Calculated properties

Formula, Symmetry, Functional, Remark, Ratio of bulk to shear moduli (K/G), Longitudinal elastic wave velocity (vl) [km/s], Shear wave velocity [km/s], Average sound speed v_avg [km/s], Debye temperature [K], Amorphous limit of the lattice thermal conductivity [W/(m·K)]
Ag4Hg3Sn2Se9, "P1, No. 1", r2SCAN+rVV10, -, 3.49, 2.66, 1.21, 1.36, 135, 0.31
Ca2RhF8, "C2/m, No. 12", r²SCAN, -, 2.70, 5.34, 2.66, 2.98, 374, 1.0
Nb2Ga5, "P4/mbm, No. 127", r²SCAN, "metallic, and in good metals electrons carry most of the heat", 1.43, 5.60, 3.37, 3.73, 431, 1.0
La5SbSe4, "Immm, No. 71", r2SCAN+rVV10, "metallic, and in good metals electrons carry most of the heat", 1.96, 4.32, 2.38, 2.65, 255, 0.53